Simulation summary

When Sc₂CSb [P6₃/mmc, no. 194] is calculated with r2SCAN, the magnetic moment is 0.00 μB/formula unit. When Ag₂HgSiO₄ [I4̄, no. 82] is calculated with r2SCAN, the magnetic moment is 0.00 μB/formula unit. When Sc₃FeS₆ [R3̄, no. 148] is calculated with optB88-vdW (remark: another spin order may be lower), the magnetic moment is 3.03 μB/formula unit. We ran r2SCAN on Tl2HgPdF6 [Fm-3m] and found that its magnetic moment is 0.00 μB/formula unit. When Hf₂VPtSe₆Te₂ [Pm, no. 6] is calculated with HSE06+D3(BJ) (remark: another spin order may be lower), the magnetic moment is 1.78 μB/formula unit. We ran LDA on Co₂CuAl₃ [P3m1, no. 156] (remark: another spin order may be lower) and found that its magnetic moment is 2.90 μB/formula unit. We ran r2SCAN on Ag(BF₄)F [C2/c, no. 15] and found that its magnetic moment is 0.00 μB/formula unit. When RbSc(SeO₃)₂ [P6₃mc, no. 186] is calculated with r2SCAN, the magnetic moment is 0.00 μB/formula unit.